Simulation summary

In5 Ru1 Y3 (P6̄2m, No. 189)
functional: r2SCAN
Y 4d partial density of states at the Fermi level per eV per Y atom: 0.55
Ru 4d partial density of states at the Fermi level per eV per Ru atom: 0.81
In 5s partial density of states at the Fermi level per eV per In atom: 0.030
In 5p partial density of states at the Fermi level per eV per In atom: 0.33

R-3m KPrO2(10-14) on R-3c Al2O3(11-23), fit 2
functional: r2SCAN+rVV10 with HSE06 band edges
remark: 4f levels left out
VBM of the film relative to the substrate: 0.639 eV
CBM of the film relative to the substrate: -2.53 eV

Cd1 F4 Tl2 (I4/mmm, No. 139)
functional: r2SCAN
energy above the convex hull: 27 meV atom⁻¹
cohesive energy: 3.37 eV atom⁻¹
theoretical density: 7.48 g/cm3
formation energy with SOC: -2.067 eV atom⁻¹

Ga4 Ge1 Ru5 (P4/mmm, No. 123)
functional: r2SCAN
number of electrons in occupied 4s states per Ge atom: 1.2
band center ε_4s − EF of occupied Ge states: -9.79 eV
number of electrons in occupied 4p states per Ge atom: 2.5
band center ε_4p − EF of occupied Ge states: -4.60 eV

In5 La1 Ni1 (P4/mmm, No. 123)
functional: r2SCAN
ΔEf: -0.4 eV atom⁻¹

Ca3 Se4 Sn1 (P4/mmm, No. 123)
functional: r2SCAN+rVV10 and r2SCAN
mean energy of the longitudinal polar phonons: 18 meV

Co1 O2 Se2 Sr2 Zn1 (P3m1, No. 156), -0.5% strain applied along the [112̄0] axis
functional: r2SCAN+rVV10
remark: not the ground state
total magnetic moment per atom: 0.4 Bohr magnetons per atom

ordered Mg₀.₂Cd₀.₈Te (R3m, No. 160), (011̄20) face, terminated by MgCd₄Te₅ over MgCd₄Te₅
functional: r2SCAN+rVV10
averaged surface energy E_surf: 0.39 J m-2
mean direction-averaged surface stress (tensile positive): 0.2 N/m